Computed values

According to r²SCAN, MgAg2MnO4 (space group P2/m) has a unit cell volume (8 atoms) of 94.35 Å³.
At the r2SCAN+D3(BJ) level, Sn2SSe3 (space group #7) shows a unit cell volume of 306.0 Å³ and a number of formula units Z of 2.
At the r²SCAN level, lithium strontium orthosilicate (Li2SrSiO4) (space group #152) shows a volume of the unit cell of 270.7 Å³ and a number of atoms in the cell of 24.
At the rVV10 level, C4Cl6Ge2O4Ru (space group #14) shows a cell volume of 728.6 Å³ and a number of formula units Z of 2.
According to PBEsol, Ti5Ta (space group P2/m) (remark: doubtful: it relaxed to a cell whose proportions differ from the given one's by over 8%) has a unit cell volume of 101.1 Å³ and a number of formula units Z of 1.
According to r²SCAN, GaSi2As (space group #156) has a volume of the unit cell (Z = 3) of 257.0 Å³ and a volume per atom of 21.42 Å³.
At the PET-OMat-S (machine-learned potential) level, HfSnO4 (space group #65) shows a conventional cell volume of 152.2 Å³ and a number of formula units Z of 2.
According to BEEF-vdW, Sr2ScNbO6 (space group C2/m) has a conventional cell volume (Z = 2) of 270.6 Å³.
According to r2SCAN+rVV10, BaIn4Se7 (space group #31) has a unit-cell volume of 712.8 Å³ and a number of formula units Z of 2.
According to r2SCAN+rVV10, AgCdAlTe3 (space group #8) has a cell volume V (Z = 2) of 380.5 Å³.
According to Stillinger-Weber (force field), zinc telluride (ZnTe) (space group #186) has a cell volume of 567.7 Å³ and a number of atoms in the cell of 20.
At the SevenNet-l3i5+D3(BJ) (machine-learned potential) level, RbLiClBr (space group #160) shows a conventional cell volume (hexagonal axes) of 317.4 Å³ and a number of atoms in the cell of 12.
According to LDA, SiGe (space group #119) has a cell volume V of 65.37 Å³, a number of formula units Z of 2 and a volume per atom of 16.34 Å³.
According to PET-MAD-S 1.6 (machine-learned potential), TaMoW2 (space group #47) has a cell volume (Z = 1) of 65.34 Å³.
At the PBE level, Tb2MgGe2 (space group #127) shows a conventional cell volume (10 atoms) of 227.3 Å³.
According to r²SCAN, Pd3S (space group #155) has a volume of the conventional unit cell (hexagonal axes, Z = 3) of 205.8 Å³.
According to r2SCAN+rVV10, Eu3HgO (space group #221) has a unit-cell volume (Z = 1) of 122.5 Å³.
At the r²SCAN level, NaLu5C2O4 (space group #12) shows a cell volume of 324.7 Å³ and a number of formula units Z of 2.
According to LDA, InAlSbAs (space group Pmm2) has a volume of the conventional unit cell of 111.9 Å³ and a number of formula units Z of 1.
At the MACE-MPA-0 (machine-learned potential) level, YMn2Co2 (space group I4/mmm) shows a cell volume (10 atoms) of 155.4 Å³.
At the PBEsol level, SrGa2Te4 (space group I422) shows a volume of the conventional unit cell (Z = 2) of 441.8 Å³.
At the r²SCAN level, Ba2SiGeO6 (space group #4) shows a conventional cell volume of 333.1 Å³, a number of formula units Z of 2 and a volume per atom of 16.65 Å³.
According to MS1, Ti2MoNi (space group #123) has a conventional cell volume of 58.45 Å³ and a number of atoms in the cell of 4.
According to r2SCAN+rVV10, Na2BaSiS4 (space group #121) has a cell volume V of 387.0 Å³ and a number of formula units Z of 2.